According to r²SCAN, W$_{4}$In$_{6}$Se$_{17}$ [P312] has a net magnetic moment of 0.00 μB per formula unit.
At the HISS level, Fe2PdPt6 [C2/m] shows a net magnetic moment of 10.09 μB per formula unit.
According to HSE06, UKF$_{6}$ [R$\bar{3}$] (remark: another spin order may be lower) has a net magnetic moment of 1.00 μB per formula unit.
At the HSE06+D3 level, InZnSbSe [R3m] shows a net magnetic moment of 0.00 μB per formula unit.
According to r²SCAN, BaTe2O7 [Imma] has a net magnetic moment of 0.00 μB per formula unit.
At the r²SCAN level, Au$_{4}$Pd$_{2}$Ca [I4/mmm] shows a net magnetic moment of 0.00 μB per formula unit.
According to r²SCAN, Sn$_{4}$Zr$_{5}$ [P6$_{3}$/mcm] has a net magnetic moment of 0.00 μB per formula unit.
According to GAM, CoCrTa$_{2}$ [Fm$\bar{3}$m] (remark: another spin order may be lower) has a net magnetic moment of 1.08 μB per formula unit.
At the B3PW91 level, Pt$_{2}$MnO$_{6}$ [P$\bar{3}$1m] (remark: other calculations of this phase find no net moment) shows a net magnetic moment of 3.00 μB per formula unit.
According to LDA, Nb3VO8 [Cmmm] (remark: not the ground state) has a net magnetic moment of 2.97 μB per formula unit.
According to HSE06+D3, WMo2Se2S4 [Cmcm] has a net magnetic moment of 0.00 μB per formula unit.
According to N12, Mn$_{2}$CaAs$_{2}$ [P$\bar{3}$m1] (remark: not the ground state) has a net magnetic moment of 3.76 μB per formula unit.
At the r²SCAN level, CoPt2Cu2 [R3m] (remark: another spin order may be lower) shows a net magnetic moment of 2.17 μB per formula unit.
At the r2SCAN+U level, UTlCl$_{6}$ [C2/m] shows a net magnetic moment of 0.00 μB per formula unit.
At the PBEsol+SOC level, ZnMn$_{2}$Sc$_{3}$ [P4/mmm] (remark: another spin order may be lower) shows a net magnetic moment of 3.42 μB per formula unit.
At the r²SCAN level, PdRb$_{2}$GeO$_{4}$ [P4$_{2}$/m] shows a net magnetic moment of 0.00 μB per formula unit.
At the r²SCAN level, Sr2V3Ag2O10 [Fmm2] (remark: another spin order may be lower) shows a net magnetic moment of 0.95 μB per formula unit.
At the PBEsol level, CoAl [P-6m2] (remark: another spin order may be lower) shows a net magnetic moment of 0.53 μB per formula unit.
According to r²SCAN, TiBa$_{4}$SiO$_{8}$ [F222] has a net magnetic moment of 0.00 μB per formula unit.
According to PBE, Be$_{3}$Cu$_{2}$S$_{5}$ [I$\bar{4}$m2] has a net magnetic moment of 0.00 μB per formula unit.
At the r²SCAN level, Li$_{4}$FeNbSi$_{2}$O$_{11}$ [Pm] shows a net magnetic moment of 0.00 μB per formula unit.
According to r2SCAN+rVV10, SnInO$_{3}$F [Amm2] has a net magnetic moment of 0.00 μB per formula unit.
At the r²SCAN level, Sc$_{3}$Mg$_{2}$SbO$_{9}$ [P3] shows a net magnetic moment of 0.00 μB per formula unit.
According to AM05, GaVO$_{3}$ [R$\bar{3}$] (remark: other calculations of this phase find no net moment) has a net magnetic moment of 2.00 μB per formula unit.